PBEsol run on Ti3ZnCN [P-3m1] finished: electronic density of states near the Fermi level (within about 0.4 eV) = 0.480 states/eV per atom
r²SCAN+rVV10 run on Tl3MnAl2Te6 [C2/m] finished: first-neighbor distance r(Al–Te) = 2.81 Å, first-neighbor distance r(Mn–Te) = 2.85 Å, first-neighbor distance r(Tl–Te) = 3.33 Å